Simulation summary

[r²SCAN] monoclinic In4AlN3As2 [Cm]: unit-cell volume (20 atoms) = 370.0 Å³
[GGA-PBEsol] triclinic copper(II) tungstate: cell volume V (Z = 2) = 132.3 Å³, volume per atom = 11.03 Å³
[r²SCAN] Na2BaUOS4 [Immm]: unit cell volume (Z = 2) = 430.4 Å³
[HSE] tetragonal Ti3Pd4Sb4 [I-42m]: cell volume V = 457.8 Å³, number of atoms in the cell = 22, volume per atom = 20.81 Å³
[r²SCAN+rVV10] tetragonal BaZnBiSb [I4/mmm]: unit cell volume = 491.8 Å³, number of atoms in the cell = 16, volume per atom = 30.74 Å³
[r²SCAN] Li2WS4 [I-4]: conventional cell volume = 327.7 Å³, number of atoms in the cell = 14, volume per atom = 23.41 Å³
[GGA-PBEsol] Ca2ScPO6 [I4/m]: unit cell volume = 207.7 Å³, number of formula units Z = 2
[r²SCAN] tetragonal CaIn4Ga2 [P4/nbm]: volume of the conventional unit cell = 344.5 Å³, number of formula units Z = 2
[PET-OMAD-S (machine-learned potential)] rutile-type tungsten dioxide: cell volume (Z = 2) = 65.87 Å³
[GGA-PBE] cubic Sr2ZnWS6 [Fm-3m]: volume of the conventional unit cell = 894.3 Å³, number of formula units Z = 4
[r²SCAN+U] orthorhombic Cu2ZnF6 [Pnnm]: unit-cell volume = 214.7 Å³, number of formula units Z = 2, volume per atom = 11.93 Å³
[r²SCAN] rhombohedral mercuric hexafluorosilicate [R-3]: unit-cell volume (hexagonal axes, Z = 3) = 299.0 Å³
[GGA-PBEsol] orthorhombic TaAu2 [Cmmm]: volume of the unit cell = 100.8 Å³, number of atoms in the cell = 6
[r²SCAN+rVV10] tetragonal Hf3Rh2Cu [P4/mmm]: cell volume V = 101.1 Å³, number of formula units Z = 1
[HSE06+D3(BJ)] triclinic C7H7ClO4 [P-1]: unit-cell volume = 393.9 Å³, number of atoms in the cell = 38, volume per atom = 10.37 Å³
[r²SCAN] trigonal Co5Te8 [P-3m1]: unit-cell volume = 281.1 Å³, number of formula units Z = 1, volume per atom = 21.62 Å³
[GGA-PBEsol] hexagonal InGaO3 [P63/mmc]: unit cell volume = 115.7 Å³, number of atoms in the cell = 10, volume per atom = 11.57 Å³
[PBE+D3(BJ)] trigonal WNbSe2Te2 [P3m1]: volume of the unit cell = 136.2 Å³, number of atoms in the cell = 6, volume per atom = 22.70 Å³
[r²SCAN] orthorhombic Ag2CdPbS2Se2 [Fmm2]: volume of the unit cell = 864.1 Å³, number of formula units Z = 4, volume per atom = 27.00 Å³
[HSE] K4Ag2Te [R-3m]: unit cell volume (hexagonal axes, Z = 3) = 930.5 Å³
[revPBE+D3] EuTiO3 [Pm-3m]: conventional cell volume (5 atoms) = 59.30 Å³
[PET-OMat-S (machine-learned potential)] MgFe2O4 [I41/amd] (remark: doubtful): cell volume (28 atoms) = 311.9 Å³
[GGA-PBEsol] monoclinic Sc2WC2 [C2/m]: cell volume V (20 atoms) = 268.2 Å³
[PBE+D3(BJ)] trigonal Zn3S2Se [P3m1]: volume of the conventional unit cell (6 atoms) = 122.7 Å³
[r²SCAN+U] triclinic NiSc2O5 [P-1]: conventional cell volume = 1452 Å³, number of formula units Z = 16
[PBEsol+D3(BJ)] CsNaCaH4 [I4mm]: unit cell volume = 255.6 Å³, number of formula units Z = 2
[SevenNet-0 (machine-learned potential)] ZnGe2O5 [P-1]: unit cell volume = 177.4 Å³, number of formula units Z = 2
[GGA-PBEsol] KLaZr2O6 [Amm2]: cell volume V (20 atoms) = 280.6 Å³
[GGA-PBE] Na2Mg2CO [R3m]: conventional cell volume (hexagonal axes, 18 atoms) = 288.2 Å³, volume per atom = 16.01 Å³
[r²SCAN] CaSmHf8C3N7 [P2/m]: volume of the conventional unit cell = 249.6 Å³, number of formula units Z = 1
[r²SCAN+rVV10] monoclinic NiSn2Te3 [Cm]: unit cell volume = 3382 Å³, number of atoms in the cell = 120
[HSE] orthorhombic LaZnO2F [Pnma]: unit cell volume (20 atoms) = 264.2 Å³